DFT results

When ordered Ga0.5Al0.5BN2 (No. 156) is calculated with rev-vdW-DF2, the volume of the conventional unit cell (8 atoms) is 84.40 Å³.
When bcc Nb is calculated with ADP (force field), the volume of the conventional unit cell is 35.45 Å³ and the number of atoms in the cell is 2.
When Rb2CdMnF6 (No. 225) is calculated with r2SCAN+U, the volume of the conventional unit cell (Z = 4) is 647.2 Å³.
We ran DFT-PBEsol on Ba3Zr2S7 (I4/mmm) and found that its volume of the conventional unit cell is 623.0 Å³ and its number of atoms in the cell is 24.
When CsLaS2 (R3m) is calculated with vdW-DF3-opt1, the volume of the conventional unit cell (hexagonal axes) is 379.4 Å³ and the number of atoms in the cell is 12.
We ran DFT (LDA) on MoCo2B4 (No. 71) and found that its volume of the conventional unit cell is 110.6 Å³, its number of atoms in the cell is 14 and its volume per atom is 7.899 Å³.
When YCr4Ga8 (I4/mmm) is calculated with DFT-r2SCAN, the volume of the conventional unit cell (26 atoms) is 420.9 Å³ and the volume per atom is 16.19 Å³.
When EuAgSF (No. 129) is calculated with BEEF-vdW, the volume of the conventional unit cell is 155.0 Å³ and the number of formula units Z is 2.
We ran DFT-PBEsol on yttrium aluminum garnet (Y3Al5O12) and found that its volume of the conventional unit cell (Z = 8) is 1725 Å³ and its volume per atom is 10.78 Å³.
When ordered Ge0.4Si0.6C (No. 44) is calculated with DFT (LDA), the volume of the conventional unit cell (20 atoms) is 236.0 Å³.
We ran DFT-r2SCAN on Nb3CS3 (P21/m) and found that its volume of the conventional unit cell (Z = 2) is 229.2 Å³.
We ran DFT-PBE on alpha-GeTe and found that its volume of the conventional unit cell (hexagonal axes) is 175.1 Å³ and its number of formula units Z is 3.
When SrMg2InGa (No. 42) is calculated with DFT-r2SCAN, the volume of the conventional unit cell (Z = 4) is 520.5 Å³.
We ran DFT-HSE06 on Zr2InN (R-3m) and found that its volume of the conventional unit cell (hexagonal axes, Z = 3) is 207.6 Å³.
When Mg6GaAl (No. 123) is calculated with DFT-r2SCAN, the volume of the conventional unit cell is 162.1 Å³, the number of formula units Z is 1 and the volume per atom is 20.26 Å³.
We ran PET-OMAD-S (machine-learned potential) on ZnSiAs2 (Pna21) and found that its volume of the conventional unit cell (Z = 4) is 342.6 Å³.
We ran DFT-PBEsol on Ga8P7Sb (I-42m) and found that its volume of the conventional unit cell is 672.4 Å³ and its number of atoms in the cell is 32.
When ThRhAs (P63mc) is calculated with DFT-PBE, the volume of the conventional unit cell (6 atoms) is 126.1 Å³.
When OsTaO6 (Fm-3m) is calculated with DFT-r2SCAN, the volume of the conventional unit cell (32 atoms) is 441.3 Å³.
We ran DFT-r2SCAN on Hf2SiAsTe2 (No. 115) and found that its volume of the conventional unit cell is 143.0 Å³ and its number of formula units Z is 1.
When Ni3Fe2(SeO3)6·2H2O (P-1) is calculated with r2SCAN+U+rVV10, the volume of the conventional unit cell is 414.1 Å³ and the number of formula units Z is 1.
We ran DFT-r2SCAN on Ru2MnIn (No. 225) and found that its volume of the conventional unit cell (16 atoms) is 238.4 Å³ and its volume per atom is 14.90 Å³.
We ran HSE06+D3 on KLuMgS3 (No. 63) and found that its volume of the conventional unit cell (24 atoms) is 564.0 Å³.
When Ag2SiTe3 (No. 9) is calculated with r2SCAN+rVV10, the volume of the conventional unit cell (Z = 4) is 713.0 Å³.
When cubic Laves phase GdRh2 is calculated with vdW-DF2, the volume of the conventional unit cell is 471.6 Å³ and the number of atoms in the cell is 24.
When SnSi11 (No. 25) is calculated with GFN1-xTB (tight binding), the volume of the conventional unit cell is 271.6 Å³ and the number of formula units Z is 1.
We ran r2SCAN+rVV10 on Ba2YInTe5 (Cmc21) and found that its volume of the conventional unit cell (36 atoms) is 1304 Å³.
We ran DFT-PBEsol on YAu4Ga (No. 65) and found that its volume of the conventional unit cell is 229.0 Å³ and its number of atoms in the cell is 12.
When Mg5PdIn (P4/mmm) is calculated with PET-MAD-S 1.6 (machine-learned potential), the volume of the conventional unit cell (7 atoms) is 147.6 Å³ and the volume per atom is 21.09 Å³.
We ran DFT-r2SCAN on Ti2MnBe (Fm-3m) and found that its volume of the conventional unit cell (Z = 4) is 206.7 Å³ and its volume per atom is 12.92 Å³.
We ran DFT-r2SCAN on CsOH·2H2O (I4mm) and found that its volume of the conventional unit cell (Z = 2) is 200.2 Å³.
We ran DFT-PBEsol on Ca2CN2O (R-3m) and found that its volume of the conventional unit cell (hexagonal axes, 18 atoms) is 247.4 Å³ and its volume per atom is 13.74 Å³.